Crystal & Space group & Functional & Remark & Result & experiment \\
\hline
BaPtBr4 & I-4m2 & hybrid DFT (HSE06) & - & calculated Eg^dir 2.85 eV; bandgap calculated with spin–orbit coupling (SOC) 2.64 eV; calculated direct gap Eg,dir with spin-orbit coupling included 2.71 eV & - \\
FeAs4 & No. 12 & hybrid DFT (HSE06) & - & calculated Eg^dir 0.84 eV & - \\
NaAg5F8 & C2 & hybrid DFT (HSE06) & - & calculated Eg^dir 1.69 eV & - \\
Li2RuTeO6 & Pnn2 & hybrid DFT (HSE06) & - & calculated Eg^dir 1.77 eV & - \\
ordered Mg0.25Hg0.5Cd0.25S & No. 121 & GW (G0W0@r2SCAN) & - & calculated Eg^dir 1.93 eV; Z(VBM) 0.75; quasiparticle weight at the conduction band minimum 0.79; bandgap calculated with spin–orbit coupling (SOC) 1.92 eV; calculated direct gap Eg,dir with spin-orbit coupling included 1.92 eV & - \\
Mn5O8 & No. 12 & hybrid DFT (HSE06) & - & calculated Eg^dir 2.45 eV & - \\
GeMo2N4 & Aea2 & DFT (r2SCAN) & - & calculated Eg^dir 0.37 eV & - \\
RbNbP2O8 & No. 12 & hybrid DFT (HSE06) & - & calculated Eg^dir 4.41 eV; volumetric mass density 3.10 g/cm^3; E_compound − E_competing phases -13 meV atom⁻¹ & - \\
CdI2-type silicon disulfide & No. 164 & hybrid DFT (HSE06) & - & calculated Eg^dir 2.85 eV; bandgap calculated with spin–orbit coupling (SOC) 2.21 eV & - \\
DyAsTe & No. 62 & hybrid DFT (HSE06) & 4f levels left out & calculated Eg^dir 0.67 eV & - \\
ZnCu2SiSe3S & No. 8 & hybrid DFT (HSE06) & - & calculated Eg^dir 1.78 eV; bandgap calculated with spin–orbit coupling (SOC) 1.75 eV & - \\
gamma-cuprous chloride & - & HSE06+D3 & - & calculated Eg^dir 2.42 eV & band gap = 3.4 eV (0 K) \\
CdDyTlCl6 & No. 163 & hybrid DFT (HSE06) & 4f levels left out & calculated Eg^dir 4.67 eV; bandgap calculated with spin–orbit coupling (SOC) 4.62 eV; calculated direct gap Eg,dir with spin-orbit coupling included 4.62 eV & - \\
C9H7AgN2 & No. 4 & hybrid DFT (HSE06) & - & calculated Eg^dir 3.78 eV; bandgap calculated with spin–orbit coupling (SOC) 3.78 eV & - \\
Rh2NiK2O6 & No. 12 & hybrid DFT (HSE06) & - & calculated Eg^dir 1.26 eV & - \\
CrGaGeS5 & No. 13 & r2SCAN+rVV10 & - & calculated Eg^dir 1.19 eV & - \\
Hf2TiO6 & P21/c & hybrid DFT (HSE06) & - & calculated Eg^dir 4.57 eV; bandgap calculated with spin–orbit coupling (SOC) 4.49 eV & - \\
C10H13N3O & No. 2 & hybrid DFT (HSE06) & - & calculated Eg^dir 4.52 eV; bandgap calculated with spin–orbit coupling (SOC) 4.44 eV & - \\
NbScBa2S6 & No. 166 & hybrid DFT (HSE06) & - & calculated Eg^dir 0.61 eV; bandgap calculated with spin–orbit coupling (SOC) 0.61 eV; calculated direct gap Eg,dir with spin-orbit coupling included 0.61 eV & - \\
CeYCu2O2Te2 & P4mm & hybrid DFT (HSE06) & - & calculated Eg^dir 2.33 eV & - \\
Na2Co5Mo4O16Cl4 & P-1 & hybrid DFT (HSE06) & - & calculated Eg^dir 3.52 eV & - \\
Na3FeSiO7B & No. 11 & hybrid DFT (HSE06) & - & calculated Eg^dir 1.54 eV & - \\
Sm2O2(CO3) (samarium dioxycarbonate) & No. 60 & hybrid DFT (HSE06) & 4f levels left out & calculated Eg^dir 6.04 eV & - \\